First-principles data

[DFT (r2SCAN)] Ca2Ir3AgGe4 (space group P-4m2): volume-normalized absorption cross section of a small nanosphere in water (400–700 nm) = 29 μm²/μm³, volume-normalized absorption cross section of a small nanosphere in water (700–1350 nm) = 4.0 μm²/μm³